First-principles data

formula	symmetry	functional	cell volume V [Å³]	number of atoms in the cell	volume per atom [Å³]
SbBN2	P3m1	PET-OMAD-S (machine-learned potential)	42.45	4	10.61